| Crystal | Symmetry | Functional | Result | lab value |
|---|---|---|---|---|
| LiTlNiF6 | P42nm | r2SCAN+U | nearest neighbours (Ni–F) 2.01 Å; nearest neighbours (Li–F) 2.03 Å; nearest neighbours (Tl–F) 2.16 Å | - |
| Cd(OH)2 | P-3m1 | r2SCAN+rVV10 | energy above hull 0.0 meV/atom; cohesive energy 3.53 eV/atom; density 5.01 g/cm³ | density = 4.79 g/cm³ (given as specific gravity) |
| GeSi7 | P-43m | Boltzmann equation in the hybrid HSE06 | share of the lattice thermal conductivity that is tunnelling between modes at 300 K by the Boltzmann equation in HSE06 0.34 %; ratio of the best direction's lattice thermal conductivity to the worst's at 300 K by the Boltzmann equation in HSE06 1.00; lattice thermal conductivity in its worst direction at 300 K by the Boltzmann equation in HSE06 70.88 W/(m K); mean width of the phonons, as a share of their frequency, at 300 K by the Boltzmann equation in HSE06 0.30 %; mean lattice thermal conductivity in HSE06 at 300 K 70.9 W/(m K) | - |
| RbNa5Be8O11 (rubidium sodium beryllium oxide) | P-1 | DFT-r2SCAN | bulk over shear modulus 1.81; longitudinal sound speed 6.75 km/s; transverse sound speed 3.81 km/s; mean sound speed 4.23 km/s; Debye temperature 571 K; minimum lattice thermal conductivity 1.6 W/(m K) | - |
| Rh2Pt4Cu3 | C2/m | DFT-r2SCAN | formation energy -0.05 eV per atom | - |
| Sc2HfNb3N6 (scandium hafnium niobium nitride) | C2/m | DFT-r2SCAN | density 7.95 g/cm³ | - |
| AuCrGeS3 | Cmcm | DFT-r2SCAN | nearest neighbours (Au–S) 2.34 Å; nearest neighbours (Cr–S) 2.42 Å; nearest neighbours (Ge–S) 2.47 Å | - |
| La2VN3 (lanthanum vanadium nitride) | C2/c | DFT-r2SCAN | electrons per atom (filled shells, La 5d) 1.5; band centre from the Fermi level (filled shells, La 5d) -3.28 eV; electrons per atom (filled shells, La 4f) 0.2; band centre from the Fermi level (filled shells, La 4f) -2.77 eV; electrons per atom (filled shells, V 3d) 3.3; band centre from the Fermi level (filled shells, V 3d) -3.55 eV | - |